Computed values

crystal & space group & system & theory & remark & surface energy [J m-2] \\
\hline
huanzalaite (WMgO4) & - & (001) face, 7.4 Å film & PET-OMat-S (machine-learned potential) & - & 1.30 \\
Mg15CaTe8S8(22-1) & C2, No. 5 & - & DFT-r2SCAN & - & 0.49 \\
CoTeO3(001) & Pnma, No. 62 & 10.5 Å film & HISS & not the ground state; doubtful: it includes the strain energy of another functional's geometry & 0.48 \\
C6H2Cl3OTl(20-1) & C2/c, No. 15 & outermost layer HCl (out of TlHOCl), subsurface C, C, Cl (out of HCl), C, C, H (out of HCl), C, C, TlO (out of TlHOCl) and Cl & r²SCAN+rVV10 & - & 0.18 \\
Zn2MgAs2(10-11) & P-3m1, No. 164 & - & r²SCAN+rVV10 & - & 0.62 \\
Bi2S3(100) & C2/m, No. 12 & outermost layer S, subsurface S and Bi & r²SCAN+rVV10 & - & 0.49 \\
PbPt2RaFr3Sb3(20-1) & Pm, No. 6 & - & r²SCAN+rVV10 & may be polar & 0.38 \\
BaCaAg2As2 & P-3m1 & (0001) surface, ending in half a plane of Ba over As & r²SCAN+rVV10 & The ionisation energy lies outside the usual range, so it may be wrong & 0.98 \\
orthorhombic InLaO3(120) & Pnma, No. 62 & - & DFT-r2SCAN & - & 1.31 \\
C14 Be2Re(11-20) & - & - & DFT-r2SCAN & - & 3.09 \\
Zn5CuPd3(010) & C2/m, No. 12 & - & DFT-r2SCAN & - & 1.41 \\
MoY2O6(001) & P42/mnm, No. 136 & outermost layer Y, subsurface 2 O & DFT-r2SCAN & - & 0.97 \\